Computed values

HSE06 predicts that C12H14BrNO2 [No. 4] has a theoretical energy band gap of 4.0 eV.

r²SCAN gives HfInPdRh [No. 216] a n(In 5s) per atom summed over filled states of 1.1, a barycentre of the filled part of the In 5s band referenced to the Fermi energy of -6.74 eV, a n(In 5p) per atom summed over filled states of 2.4 and a barycentre of the filled part of the In 5p band referenced to the Fermi energy of -3.43 eV.

r²SCAN predicts that Mg4S8Y3 [No. 12] has a Mg–S nearest-neighbor distance of 2.59 Å and an Y–S nearest-neighbor distance of 2.69 Å.

HSE06 gives BClDy4O7 [No. 14] (remark: 4f levels left out) a theoretical energy band gap of 6.4 eV.

r²SCAN with spin–orbit coupling predicts that conduction electrons in B2BaS4 [No. 9] has an absolute Seebeck coefficient S(T = 300 K) at doping level N = 1e+18 cm⁻³ of -581 uV/K, an absolute Seebeck coefficient S(T = 300 K) at doping level N = 1e+19 cm⁻³ of -384 uV/K, an absolute Seebeck coefficient S(T = 300 K) at doping level N = 1e+20 cm⁻³ of -191 uV/K and an absolute Seebeck coefficient S(T = 300 K) at doping level N = 1e+21 cm⁻³ of -39 uV/K.

r²SCAN gives Au3Mg5Zn [No. 193] an Au 5d partial density of states at the Fermi level per eV per Au atom of 0.036 and a Zn 3d partial density of states at the Fermi level per eV per Zn atom of 0.004.

r²SCAN gives AlCo2Ni [No. 123] (-3% uniaxial strain parallel to [110]) a lowest zone-center optical phonon frequency (negative if imaginary) of 183.5 cm^-1.

HSE06 gives Al on Zr's site next to Ta on Hf's site in HfZrO4 [Pc] (an ordered alloy) (remark: some electrons of Al_Zr–Ta_Hf(-4) may be the host's own; some electrons of Al_Zr–Ta_Hf(-5) may be the host's own; Al_Zr–Ta_Hf(-5) may not be converged) a (4−/5−) level relative to the valence band maximum of 5.47 eV and a (4−/5−) level's depth below the conduction band minimum of 0.11 eV.

r²SCAN+rVV10 gives C5H6NO3P [No. 33] a n(O 2p) per atom summed over filled states of 5.0, an O 2p-band center vs. VBM (occupied states) of -2.23 eV, a n(N 2p) per atom summed over filled states of 3.5 and a N 2p-band center vs. VBM (occupied states) of -5.99 eV.

HSE06+D3 gives AlNiS4Sc [No. 62] a theoretical E_g^dir of 2.40 eV and a crystal density of 3.30 g/cm3.

r²SCAN+U gives FeLi4O7Si2 [No. 9] a valence-band separation E_v1 − E_v2 within the VBM spin channel of 0.00 eV and an energy separation between the spin-up and spin-down valence-band maxima of 1.50 eV.

r²SCAN gives FeIr2Ni [No. 139] an average QTAIM charge of Fe of 0.81 e, an average QTAIM charge of Ni of 0.27 e and an average QTAIM charge of Ir of -0.54 e.

HSE06+D3 gives CrGa3Te6 [No. 11] a cell volume per atom of 29 Å³/atom.

r²SCAN predicts that Na11Li5Ba14N6 [F-43m] has a shear modulus μ of 4.7 GPa, a modulus of elasticity in tension of 12.2 GPa, a Poisson's ratio ν of 0.29, a crystal density of 2.68 g/cm3, a K of 9.5 GPa and a universal anisotropy index A^U of 0.39.

r²SCAN gives TaVMo14 [Cmmm] a ΔE_f of -0.1 eV per atom.

r²SCAN gives a (010)-oriented surface of ordered Mg0.125Zn0.875O [No. 8] a surface formation energy of 1.7 J/m².

r²SCAN predicts that La3P4Rh4 [No. 71] has a L* of 73, a CIELAB red-green coordinate a* of 3, a b* coordinate in CIELAB colour space of 1 and a CIE 1976 a,b chroma of 3.

MACE-MPA-0 (machine-learned potential) gives As2GaIn4P3 [No. 160] ([11-20] axis strained by +3%, remaining dimensions unchanged) a total energy per atom referenced to zero strain of 7.238 meV/atom and a σ (uniaxial, tension positive) of 2.830 GPa.

r²SCAN predicts that GeO2 (germania) [No. 15] has a bulk modulus K of 25 GPa. As measured, GeO2 (amorphous) has a bulk modulus of 23.9 GPa.

GW (G₀W₀@r²SCAN) predicts that Ag3F6Na3O6W2 [No. 148] has a theoretical energy band gap of 4.4 eV.

r²SCAN shifted to the HSE06 gap predicts that BO8PTh2 [No. 14] has a threshold energy for direct absorption of 1 per micrometer of 6.70 eV, a theoretical optical absorption onset relative to E_g of 0.04 eV, a threshold energy for direct absorption of 10 per micrometer of 6.92 eV, a direct absorption coefficient at 589 nm of 0.00 per μm and a limiting efficiency of a 0.5-micrometre-thick solar cell based on the direct absorption spectrum of 0.0 %.

r²SCAN gives Fe6PdRh [No. 65] an average QTAIM charge of Fe of 0.27 e, an average QTAIM charge of Rh of -0.83 e and an average QTAIM charge of Pd of -0.81 e.

r²SCAN predicts that AgAu2Ba6P [No. 146] has a hull distance of 67 meV/atom, an E_coh of 3.16 eV per atom, a crystal density of 5.04 g/cm3 and a ΔH_f (incl. SOC) of -0.626 eV per atom.

HSE06 with spin–orbit coupling gives electrons in CaSb2O4 [C2/m] an absolute Seebeck coefficient S(T = 600 K) at doping level N = 1e+18 cm⁻³ of -661 uV/K, an absolute Seebeck coefficient S(T = 600 K) at doping level N = 1e+19 cm⁻³ of -463 uV/K, an absolute Seebeck coefficient S(T = 600 K) at doping level N = 1e+20 cm⁻³ of -267 uV/K and an absolute Seebeck coefficient S(T = 600 K) at doping level N = 1e+21 cm⁻³ of -107 uV/K.

r²SCAN gives NaSr2PuO6 [P21/c] (at 300 K) a phonon thermal conductivity along the a axis of 2.4 W/(m K), a lattice thermal conductivity along [010] of 2.1 W/(m K) and a lattice thermal conductivity along [001] of 2.2 W/(m K).

r²SCAN predicts that YCo2Ge2 [I4/mmm] (+1.5% biaxial strain in the (001) plane) has a lowest zone-center optical phonon frequency (negative if imaginary) of 139.3 cm^-1.

r²SCAN predicts that Y3Pt4Ge2 [C2/m] has a V_zz(Ge) of 12.8 ×10²¹ V/m², a η_Q(Ge) of 0.24, a modulus of the germanium nuclear quadrupole coupling e²Qq/h of 60.6 MHz and a highest nuclear quadrupole resonance frequency of germanium of 10.0 MHz.

PET-OMat-S (machine-learned potential) predicts that Cd2OTe [No. 122] (biaxially strained by +1.5% in the (001) plane) has a lowest zone-center optical phonon frequency (negative if imaginary) of 39.08 cm^-1.

r²SCAN+rVV10 predicts that Y4SiTeSe2 [P2/m] has a resistivity–mean free path product along the worst axis of 33.5 ×10⁻¹⁶ Ω m².

r²SCAN gives BaMg2Sr2 [No. 127] a cell volume per atom of 41 Å³/atom.

r²SCAN gives diffusion of interstitial W in corundum aluminum oxide (doubly positive, unpaired electrons: 2) (remark: 1 of the search's elastic bands or relaxations gave no result, which could hide a lower path; this method missed its lab check) an activation energy for migration along [0 0 1] of 3.85 eV.

LDA gives ordered Mg0.5Hg0.5S [No. 15] a ΔE_f of -0.9 eV per atom.